First-principles data

Nb2IrCo (space group R-3m) was studied in DFT (r2SCAN), where its conventional cell volume (hexagonal axes) equals 187.8 Å³ and its number of formula units Z equals 3.
Within DFT (r2SCAN), EuAu3In3 (space group Pmmn, no. 59) is found to have a conventional cell volume of 323.1 Å³ and a number of atoms in the cell of 14.